First-principles data

Formula & Symmetry & Case & Method & Log10 of Na's tracer diffusion coefficient (or its upper limit) at 600 K with 2% of its sites empty, in dynamics under a potential corrected by DFT [cm²/s] & Log ionic conductivity of Na (or its upper limit) at 600 K with 2% of its sites empty [log₁₀ of S/cm] & Activation energy of Na's diffusion with 2% of its sites empty, in dynamics under a potential corrected by DFT [eV] \\
\hline
Na9W3SbS16 & P-4 & element: Na, temperature: 600, vacancies: 2 & PET-MAD corrected by r2SCAN, by classical dynamics & -4.63 & 0.20 & 0.12 \\